Computed values

Within r²SCAN, NaScV2O7 in C2 is found to have a modulus of the scandium nuclear quadrupole coupling e²Qq/h of 7.15 MHz, a frequency of the uppermost Sc NQR line of 1.41 MHz, a V-site Vzz of 3.65 ×10²¹ V/m², a quadrupole asymmetry parameter for vanadium of 0.55, a modulus of the vanadium nuclear quadrupole coupling e²Qq/h of 4.59 MHz and a frequency of the uppermost V NQR line of 0.953 MHz.
Within r2SCAN+rVV10, monoclinic C7H10CuF6NS2 in C2/c, #15 is found to have a modulus of the copper nuclear quadrupole coupling e²Qq/h of 7.35 MHz, a frequency of the uppermost Cu NQR line of 3.69 MHz, a S-site Vzz of 16.2 ×10²¹ V/m², a quadrupole asymmetry parameter for sulfur of 0.83, a modulus of the sulfur nuclear quadrupole coupling e²Qq/h of 27.2 MHz and a frequency of the uppermost S NQR line of 15.1 MHz.
Within r²SCAN, sodalite-type Sr4Al6O16S in I-43m, #217 is found to have a modulus of the aluminum nuclear quadrupole coupling e²Qq/h of 3.79 MHz, a frequency of the uppermost Al NQR line of 1.14 MHz and a S-site Vzz of 0.00 ×10²¹ V/m².
monoclinic MoBr2Cl2 in C2/m, #12 was studied in r2SCAN+U+rVV10, where its modulus of the chlorine nuclear quadrupole coupling e²Qq/h equals 20.9 MHz and its frequency of the uppermost Cl NQR line equals 11.4 MHz.
Within r²SCAN, tetragonal InCsO2 in I-42d, #122 is found to have a modulus of the indium nuclear quadrupole coupling e²Qq/h of 107 MHz, a frequency of the uppermost In NQR line of 17.8 MHz, an O-site Vzz of 8.28 ×10²¹ V/m², a quadrupole asymmetry parameter for oxygen of 0.35, a modulus of the oxygen nuclear quadrupole coupling e²Qq/h of 5.13 MHz and a frequency of the uppermost O NQR line of 1.50 MHz.
CH8BeF4LiNO in P21/c was studied in r2SCAN+rVV10, where its modulus of the beryllium nuclear quadrupole coupling e²Qq/h equals 0.153 MHz, its frequency of the uppermost Be NQR line equals 0.083 MHz, its C-site Vzz equals 3.96 ×10²¹ V/m², its quadrupole asymmetry parameter for carbon equals 0.02, its O-site Vzz equals -13.2 ×10²¹ V/m² and its quadrupole asymmetry parameter for oxygen equals 0.81.
rhombohedral SnCr3Cu2S8 in R-3m, #166 was studied in r²SCAN, where its modulus of the chromium nuclear quadrupole coupling e²Qq/h equals 1.92 MHz, its frequency of the uppermost Cr NQR line equals 0.963 MHz, its Sn-site Vzz equals -0.76 ×10²¹ V/m² and its quadrupole asymmetry parameter for tin equals 0.00.
tetragonal InPt2Sc2 in P4/mbm, #127 was studied in r²SCAN, where its modulus of the indium nuclear quadrupole coupling e²Qq/h equals 200 MHz and its frequency of the uppermost In NQR line equals 33.3 MHz.
Within r²SCAN, tetragonal GaCuV2 in P4/mmm, #123 is found to have a modulus of the copper nuclear quadrupole coupling e²Qq/h of 28.8 MHz, a frequency of the uppermost Cu NQR line of 14.4 MHz, a Ga-site Vzz of -6.83 ×10²¹ V/m², a quadrupole asymmetry parameter for gallium of 0.00, a modulus of the gallium nuclear quadrupole coupling e²Qq/h of 28.3 MHz and a frequency of the uppermost Ga NQR line of 14.1 MHz.
Within r²SCAN, tetragonal CuNbHf in P4/nmm, #129 is found to have a modulus of the niobium nuclear quadrupole coupling e²Qq/h of 39.1 MHz, a frequency of the uppermost Nb NQR line of 6.52 MHz, a Cu-site Vzz of -0.37 ×10²¹ V/m², a quadrupole asymmetry parameter for copper of 0.00, a modulus of the copper nuclear quadrupole coupling e²Qq/h of 1.95 MHz and a frequency of the uppermost Cu NQR line of 0.975 MHz.
orthorhombic IrRuMg2P2 in Ibam, #72 was studied in r²SCAN, where its modulus of the ruthenium nuclear quadrupole coupling e²Qq/h equals 25.9 MHz, its frequency of the uppermost Ru NQR line equals 6.99 MHz, its P-site Vzz equals -5.83 ×10²¹ V/m² and its quadrupole asymmetry parameter for phosphorus equals 0.13.
Within r²SCAN, monoclinic Pt6La2Sb in C2/m, #12 is found to have a modulus of the antimony nuclear quadrupole coupling e²Qq/h of 45.6 MHz and a frequency of the uppermost Sb NQR line of 12.9 MHz.